First-principles data

Sr4GeI4 [C2/m] | r2SCAN+rVV10 | field gradient Vzz (Ge): 1.74 ×10²¹ V/m² | field gradient's asymmetry (Ge): 0.87 | quadrupole coupling size (Ge): 8.24 MHz | highest NQR line (Ge): 1.28 MHz
Cr8Mn [I4/mmm, tetragonal] | DFT-r2SCAN | bulk modulus: 80 GPa
ScGe3Te6 [P2_1/m, monoclinic] | r2SCAN+rVV10 | exfoliation energy: 24.77 meV/Å²
PbCdSn2Se4 [P2/m], +1.6% biaxial strain in the (001) plane, other dimensions held | BEEF-vdW | energy relative to the unstrained cell: 4.259 meV/atom | mean in-plane stress, positive in tension: 1.547 GPa
SrMnO(BO3) [Pnma], (001) surface, ending in B over 2 O | r2SCAN+U | outer atoms move out from slab middle (B): -0.82 Å
thortveitite-type scandium pyrogermanate(110) surface [C2/m, monoclinic], d_slab = 15.4 Å | DFT-r2SCAN | surface ionization energy: 7.6 eV
CaCuGeO4·H2O [P2_1/c, monoclinic] | DFT-r2SCAN | mean on site force constant (Ca): 142 N/m | mean on site force constant (Cu): 237 N/m | mean on site force constant (Ge): 569 N/m | mean on site force constant (O): 293 N/m | mean on site force constant (H): 228 N/m
Li3CuNp2S6 [C2/m, monoclinic] | DFT-r2SCAN | field gradient Vzz (Cu): 0.65 ×10²¹ V/m² | field gradient's asymmetry (Cu): 0.18 | quadrupole coupling size (Cu): 3.46 MHz | highest NQR line (Cu): 1.74 MHz
Y4Al4O11 [Pm, monoclinic] | DFT-HSE06 | electronic permittivity: 4.45 | refractive index: 2.11 | birefringence: 0.112 | reflectance below the gap: 0.127 | electronic polarisability: 25.8 Å³ per formula unit
Y2MgPdO6 [P21/c], holes | r2SCAN with spin–orbit coupling | Seebeck coefficient at 900 K (doping 1e+18 per cm³): 811 μV/K | Seebeck coefficient at 900 K (doping 1e+19 per cm³): 612 μV/K | Seebeck coefficient at 900 K (doping 1e+20 per cm³): 414 μV/K | Seebeck coefficient at 900 K (doping 1e+21 per cm³): 219 μV/K
C6H8O4 [P1], at 2 GPa | HSE06+D3 (remark: doubtful) | mean electron effective mass: 2.11 m_e
CaTi4O9 [P4/n], holes | HSE06 with spin–orbit coupling | highest power factor over relaxation time (300 K): 18 ×10¹⁰ W/(m K² s) | highest power factor over relaxation time (600 K): 23 ×10¹⁰ W/(m K² s) | highest power factor over relaxation time (900 K): 21 ×10¹⁰ W/(m K² s)